First-principles data

With r2SCAN, we obtain for rhombohedral Ta<sub>3</sub>LaBa<sub>3</sub>O<sub>12</sub> (space group R3m) a nearest neighbours (Ta–O) of 1.87 Å, a nearest neighbours (La–O) of 2.44 Å and a nearest neighbours (Ba–O) of 2.70 Å.
Calculations on eta6-Sn<sub>4</sub>Cu<sub>5</sub> with r2SCAN yield a nearest neighbours (Cu–Cu) of 2.51 Å and a nearest neighbours (Cu–Sn) of 2.61 Å.
Calculations on tetragonal In<sub>3</sub>TiZr<sub>4</sub> (space group I4/mmm) with r2SCAN yield a nearest neighbours (In–In) of 3.10 Å, a nearest neighbours (Zr–In) of 3.10 Å and a nearest neighbours (Zr–Ti) of 3.10 Å.
Calculations on rhombohedral Li<sub>3</sub>Si<sub>9</sub>B<sub>36</sub>C (space group R3m) with r2SCAN yield a nearest neighbours (B–C) of 1.64 Å, a nearest neighbours (B–B) of 1.70 Å, a nearest neighbours (Si–C) of 1.81 Å, a nearest neighbours (Si–B) of 1.97 Å, a nearest neighbours (Si–Si) of 2.32 Å and a nearest neighbours (Li–B) of 2.49 Å.
Calculations on orthorhombic InAu<sub>3</sub>Ba<sub>4</sub> (space group Pmm2) with r2SCAN yield a nearest neighbours (Au–In) of 2.99 Å, a nearest neighbours (Au–Au) of 3.11 Å and a nearest neighbours (Ba–Au) of 3.37 Å.
With r2SCAN, we obtain for YPt8 (space group I4/mmm) a nearest neighbours (Pt–Pt) of 2.79 Å and a nearest neighbours (Y–Pt) of 2.85 Å.
Calculations on tetragonal Ir<sub>3</sub>Sc (space group I4/mmm) with r2SCAN yield a nearest neighbours (Sc–Ir) of 2.72 Å and a nearest neighbours (Ir–Ir) of 2.75 Å.
With r2SCAN, we obtain for orthorhombic GaMoNb<sub>3</sub> (space group Imma) a nearest neighbours (Nb–Ga) of 2.75 Å, a nearest neighbours (Nb–Mo) of 2.78 Å and a nearest neighbours (Nb–Nb) of 2.83 Å.